Simulation summary

1. Mg2O8P2Sr (space group P-3, No. 147): r2SCAN one-dimensional √⟨u²⟩ for Sr at 0 K 4.5 pm, one-dimensional √⟨u²⟩ for Sr at 300 K 10.6 pm
2. CuMg2GaSe4 (space group I-42m): r2SCAN one-dimensional √⟨u²⟩ for Se at 0 K 4.4 pm, one-dimensional √⟨u²⟩ for Se at 300 K 10.4 pm
3. HgCd3Te4 (space group P-4m2): r2SCAN one-dimensional √⟨u²⟩ for Cd at 0 K 4.9 pm, one-dimensional √⟨u²⟩ for Cd at 300 K 15.8 pm, one-dimensional √⟨u²⟩ for Te at 0 K 4.3 pm, one-dimensional √⟨u²⟩ for Te at 300 K 13.8 pm, one-dimensional √⟨u²⟩ for Hg at 0 K 4.9 pm, one-dimensional √⟨u²⟩ for Hg at 300 K 19.6 pm
4. AlNOZn (space group Pmc21, No. 26): r2SCAN one-dimensional √⟨u²⟩ for Zn at 0 K 4.1 pm, one-dimensional √⟨u²⟩ for Zn at 300 K 7.5 pm